DFT results

According to r2SCAN with HSE06 band edges, Mg on V's site in Mg2V2O7 (space group P-1) (site 2i at 0.36 0.29 0.86) has a zero-phonon line energy E$_{ZPL}$ for capture of a hole by the defect with charge -1 of 2.22 eV.

At the hybrid DFT (HSE06) level, the rubidium platinum telluride Rb$_{2}$Pt$_{3}$Te$_{4}$ (space group Fmmm) shows a computed E$_{g}$ (direct) of 1.63 eV, a computed band-gap energy (incl. SOC) of 1.34 eV and a computed direct band gap with SOC of 1.60 eV.

According to DFT (r2SCAN), the rubidium copper palladium fluoride Rb$_{3}$CuPd$_{2}$F$_{9}$ (space group C2/m) has a cell volume per atom of 15 Å3/atom.

At the hybrid DFT (HSE06) level, the hafnium zirconium silicide HfZrSi$_{2}$ (space group Amm2) shows a computed E$_{g}$ of 0.0 eV.

At the r2SCAN+U level, Mn3(PO4)2 (space group P-1) shows an electron effective mass for density of states calculations of 0.55 mₑ, an effective DOS N$_{c}$ (T = 300 K) of 1e+19 cm^-3, a separation between the lowest conduction band and the next one of the same spin of 0.65 eV, a hole effective mass of 22 mₑ, a hole DOS effective mass of 13 mₑ and an effective density of states at the valence band edge at 300 K of 1.1e+21 cm^-3.

At the r2SCAN+rVV10 with HSE06 band edges level, an antimony dopant on a phosphorus site in zincblende InP (in the growth that favours it most) shows an energy of defect formation with the Fermi level at the gap centre of 0.39 eV.

At the r2SCAN+rVV10 level, La$_{2}$Sn$_{3}$Bi$_{3}$ intermetallic (space group Pmmm) shows a plasma frequency of 6.34 eV, a root mean square (RMS) electron velocity on the Fermi surface of 8.10 ×10⁵ m/s, a product of resistivity and mean free path of 10.7 ×10⁻¹⁶ Ω m², a smallest principal plasma frequency of 5.69 eV, a highest plasma frequency ω$_{p}$ in any direction of 6.88 eV and a product of bulk resistivity and mean free path (ρ$_{0λ}$) along the optimal axis of 9.37 ×10⁻¹⁶ Ω m².

According to DFT (PBEsol), Rh2Pd3 (space group I4/mmm) (remark: without LO-TO splitting) has a highest Γ-point phonon frequency of 229 cm⁻¹.

At the r2SCAN+SOC level, PbBi$_{2}$Se$_{2}$S$_{2}$ (space group R$\bar{3}$m) shows a spin-orbit-induced spin splitting in the valence band of 0.00 meV, a valence-band spin-splitting strength α$_{v}$ of 0.00 eV Å, a conduction-band spin splitting Δ$_{c}$ of 0.00 meV and a SOC-induced spin-splitting parameter α (conduction band) of 0.00 eV Å.

At the DFT (r2SCAN) level, CaSc2Mg (space group P4mm) shows an ε$_{2}$^inter(0.5 eV) of 62, an ε$_{2}$^inter(0.75 eV) of 44, an ε$_{2}$^inter(1 eV) of 26, an ε$_{2}$^inter(1.25 eV) of 24, an ε$_{2}$^inter(1.5 eV) of 21 and an ε$_{2}$^inter(2 eV) of 15.

According to DFT (PBEsol), Sc$_{2}$GeO$_{5}$ (space group Cmc2$_{1}$) (on the lattice of Sc2SiO5) has a lowest zone-center optical phonon frequency (negative if imaginary) of 69.23 cm⁻¹.

At the DFT (r2SCAN) level, KNaSO$_{4}$ (space group P3m1) shows a calculated density of 2.72 g/cc, an energy relative to competing phases of 14 meV/atom and a cohesive energy of 4.32 eV atom⁻¹.

At the DFT (r2SCAN) level, LiNiGa intermetallic (space group P6$_{3}$/mmc) shows a Ni–Ga nearest-neighbor distance of 2.42 angstrom and a first-neighbor distance r(Li–Li) of 2.46 angstrom.

According to r2SCAN+rVV10, In$_{3}$SbS$_{6}$ (space group P2$_{1}$/m) has an EFG tensor eigenvalue V$_{zz}$ for Sb of -15.3 ×10²¹ V/m², an EFG asymmetry parameter η at the Sb site of 0.04, a magnitude of the Sb quadrupole coupling constant of 201 MHz and a highest-frequency Sb NQR line of 60.3 MHz.

At the TASK level, a (101)-oriented surface of Rb$_{2}$TeBr$_{6}$ (space group I4/m) (6.2 Å film) shows a surface IP of 6.4 eV.

According to DFT (r2SCAN), TiCo$_{4}$Ir intermetallic (space group F$\bar{4}$3m) (remark: metallic, and in good metals electrons carry most of the heat) has a ratio of bulk modulus to shear modulus of 2.37, a longitudinal speed of sound of 5.72 km/s, a v$_{t}$ of 2.97 km/s, an average acoustic velocity of 3.33 km/s, a Θ$_{D}$ of 432 K and a minimum lattice contribution to the thermal conductivity of 1.2 W/(m K).

At the hybrid DFT (HSE06) level, Ag$_{2}$CdSiTe$_{4}$ (space group I$\bar{4}$2m) shows a computed E$_{g}$ of 1.1 eV.

According to DFT (r2SCAN), the scandium zirconium nitride ScZr$_{4}$N$_{5}$ (space group I4/m) has an EFG tensor eigenvalue V$_{zz}$ for Sc of 0.47 ×10²¹ V/m², an EFG asymmetry parameter η at the Sc site of 0.00, a magnitude of the Sc quadrupole coupling constant of 2.51 MHz, a highest-frequency Sc NQR line of 0.538 MHz, an EFG tensor eigenvalue V$_{zz}$ for Zr of -0.64 ×10²¹ V/m² and an EFG asymmetry parameter η at the Zr site of 0.59.

According to DFT (r2SCAN), SrIrIn$_{2}$Ga$_{2}$ intermetallic (space group Pmma) has a Sr-4d N(E$_{F}$) per eV per Sr atom of 0.20, an Ir-5d N(E$_{F}$) per eV per Ir atom of 0.23, an In-5s N(E$_{F}$) per eV per In atom of 0.017, an In-5p N(E$_{F}$) per eV per In atom of 0.23, a Ga-4s N(E$_{F}$) per eV per Ga atom of 0.035 and a Ga-4p N(E$_{F}$) per eV per Ga atom of 0.17.

According to r2SCAN+rVV10, the cesium thulium cadmium telluride CsTmCdTe$_{3}$ (space group Cmcm) has a calculated density of 6.08 g/cc and an energy relative to competing phases of -17 meV/atom. As measured, it has a density of 6.036 g/cm³ (orthorhombic, X-ray density).

According to DFT (r2SCAN), Mg2GeO4 (space group Fd-3m) has a lowest zone-center optical phonon frequency (negative if imaginary) of 218.1 cm⁻¹, a Tr(κ$_{L}$)/3 at 300 K of 36.40 W/(m K) and an isotropic average of the lattice thermal conductivity tensor at 300 K in the absence of isotopic disorder of 38.09 W/(m K).

At the HSE06+SOC level, holes in Sr2CaV2O8 (space group R-3m) shows a thermoelectric power at 600 K and a carrier density of 1e+18 cm⁻³ of 800 μV K⁻¹, a thermoelectric power at 600 K and a carrier density of 1e+19 cm⁻³ of 601 μV K⁻¹, a thermoelectric power at 600 K and a carrier density of 1e+20 cm⁻³ of 404 μV K⁻¹ and a thermoelectric power at 600 K and a carrier density of 1e+21 cm⁻³ of 216 μV K⁻¹.

At the DFT (r2SCAN) level, Ti$_{2}$Nb$_{3}$Sn$_{2}$ intermetallic (space group C2/m) shows a reflectance at a wavelength of 450 nm of 51 %, a reflectance at a wavelength of 550 nm of 53 %, a reflectance at a wavelength of 633 nm of 56 % and a reflectance at a wavelength of 650 nm of 56 %.

According to hybrid DFT (HSE06), K3AuH4 (space group Pmmn) has a computed E$_{g}$ (direct) of 3.14 eV, a computed band-gap energy (incl. SOC) of 2.97 eV and a computed direct band gap with SOC of 3.10 eV.

At the DFT (r2SCAN) level, LaRh4B4 (space group P42/n) shows a B 2p electron count per atom (filled states) of 2.4 and a B 2p-band center vs. E$_{F}$ (occupied states) of -4.52 eV.

At the r2SCAN+rVV10 with HSE06 band edges level, a hydrogen interstitial defect in YSbS$_{3}$ (space group P2$_{1}$/m) (in the growth that favours it most) shows an energy of defect formation with the Fermi level at the gap centre of 0.90 eV.

According to GFN1-xTB (tight binding), Ga$_{4}$PAs$_{2}$Sb (space group Pmm2) has a lowest zone-center optical phonon frequency (negative if imaginary) of 38.58 cm⁻¹.

According to r2SCAN+SOC, electrons in the conduction band of LiMg(NH$_{3}$)$_{2}$(BH$_{4}$)$_{3}$ (space group P6$_{3}$/m) has a thermoelectric power at 300 K and a carrier density of 1e+18 cm⁻³ of -466 μV K⁻¹, a thermoelectric power at 300 K and a carrier density of 1e+19 cm⁻³ of -272 μV K⁻¹, a thermoelectric power at 300 K and a carrier density of 1e+20 cm⁻³ of -106 μV K⁻¹ and a thermoelectric power at 300 K and a carrier density of 1e+21 cm⁻³ of -50 μV K⁻¹.

At the DFT (PBEsol) level, Au$_{7}$Pt$_{2}$ intermetallic (space group P$\bar{3}$1m) shows a formation enthalpy of 0.0 eV atom⁻¹.

At the DFT (r2SCAN) level, SrRhGeSi$_{2}$ (space group I4mm) (remark: metallic, and in good metals electrons carry most of the heat) shows an electronic part of the thermal conductivity at 300 K derived from the electrical resistivity via the W–F law of 20 W/(m K), a ratio of bulk modulus to shear modulus of 2.26, a longitudinal speed of sound of 5.27 km/s, a v$_{t}$ of 2.78 km/s, an average acoustic velocity of 3.11 km/s, a Θ$_{D}$ of 348 K and a minimum lattice contribution to the thermal conductivity of 0.85 W/(m K).

At the hybrid DFT (HSE06) level, the rubidium thallium iodide RbTlI$_{2}$ (space group P4/mmm) shows a computed E$_{g}$ of 2.6 eV.

At the DFT (r2SCAN) level, Li$_{2}$HP$_{3}$O$_{9}$ (space group P1) shows a conduction-band effective mass at 3° from the a axis of 0.51 mₑ, an electron m* at 13° relative to [01$\bar{1}$] of 0.57 mₑ and an electron m* at 13° relative to [011] of 0.73 mₑ.